DFT results

Pm-3m ZrRu(110) on P4/mmm MnPt(110); r2SCAN+rVV10; work of separation 4.17 J/m²; shortest interatomic distance across the interface 2.69 Å; ΔΦ (film relative to the substrate) -0.25 eV
CdSe(100) [F-43m] with a KCl(100) [Fm-3m] overlayer; r2SCAN+rVV10; work of separation 0.373 J/m²; shortest interatomic distance across the interface 2.79 Å; interface dipole potential step ΔV -1.21 eV
AlSb(100) [F-43m] with a TaC(100) [Fm-3m] overlayer; r2SCAN+rVV10 (remark: this method failed a lab check: work of separation); work of separation 1.40 J/m²
P6322 Ni3N(10-11) on I4/mcm Mo2B(101); r2SCAN+rVV10; work of separation 5.17 J/m²; shortest interatomic distance across the interface 1.89 Å; ΔΦ (film relative to the substrate) 0.32 eV
ScAlN2(110) [Pmc21] [wurtzite (10-10)] with a NbAs2(20-1) [C2/m] overlayer; r2SCAN+rVV10 (remark: this method failed a lab check: work of separation); work of separation 1.38 J/m²
Fm-3m Li2Te(110) on C2/m Ga2O3(100); r2SCAN+rVV10; work of separation 0.336 J/m²; shortest interatomic distance across the interface 2.00 Å; interface dipole potential step ΔV 0.647 eV
Th(100) [Fm-3m] with a Ni(100) [Fm-3m] overlayer; r2SCAN+rVV10; work of separation 4.22 J/m²; shortest interatomic distance across the interface 2.71 Å; ΔΦ (film relative to the substrate) 1.46 eV
ZnSe(110) [F-43m] with a Ta3Al2C(110) [P4132] overlayer; r2SCAN+rVV10 (remark: this method failed a lab check: work of separation); work of separation 1.67 J/m²